Computed values

orthorhombic Mg4Sn3 (Immm); PET-OMat-S (machine-learned potential); lowest optical phonon at the zone centre (negative if imaginary): 20.56 cm⁻¹
monoclinic BaAs3 (C2/m); r2SCAN; shortest distance from Ba to its first shell of neighbours: 3.277 Å; longest distance from Ba to its first shell of neighbours: 3.786 Å
trigonal Sc2MgFeRh2 (P-3m1), double counting: fixed, bands: r2scan, kelvin: 600; r²SCAN+DMFT at 600 K with a fixed double counting, paramagnetic; paramagnet's gap by DMFT: 0.0 eV; paramagnet's largest lasting local moment along one axis by DMFT: 0.95 μB; largest instantaneous local moment along one axis by DMFT: 1.82 μB
orthorhombic FeGaAl (Pmmm); r2SCAN; density: 5.46 g/cm³; energy above competing phases: 12 meV/atom; cohesive energy: 3.87 eV/atom; states at Fermi level: 0.09 per eV per atom
BiO2 (C2/c), electrons; r²SCAN + spin-orbit coupling; highest power factor over relaxation time (300 K): 8.2 ×10¹⁰ W/(m K² s); highest power factor over relaxation time (600 K): 19 ×10¹⁰ W/(m K² s); highest power factor over relaxation time (900 K): 29 ×10¹⁰ W/(m K² s)
cubic In2Si2O7 (Fd-3m), valence-band holes; HSE06 + spin-orbit coupling; highest power factor over relaxation time (300 K): 30 ×10¹⁰ W/(m K² s); highest power factor over relaxation time (600 K): 41 ×10¹⁰ W/(m K² s); highest power factor over relaxation time (900 K): 42 ×10¹⁰ W/(m K² s)
Ag6InSb (P-6m2); HSE06 (remark: doubtful: it includes the strain energy of another functional's geometry); energy of formation: -0.04 eV per atom
Pd5Au2Ga (I4/mmm); r2SCAN; mean Bader basin volume (Pd): 15.3 Å³; mean Bader basin volume (Au): 17.4 Å³; mean Bader basin volume (Ga): 11.7 Å³
monoclinic MgIrP (001) (P2_1/c), P termination above Mg; r2SCAN; tensile surface stress averaged over directions: 2.1 N/m
rhombohedral TlCd(NO2)3 (R3); r²SCAN shifted to the HSE06 gap; refractive index at 589 nm (across c): 1.87; refractive index at 589 nm (along c): 1.88
rhombohedral CoRhF6 (R-3); r2SCAN; net moment: 0.50 μB per atom
hexagonal SrCo3Si2 (P6/mmm); r2SCAN; mean Bader charge (Sr): 1.30 e; mean Bader charge (Co): -0.51 e; mean Bader charge (Si): 0.12 e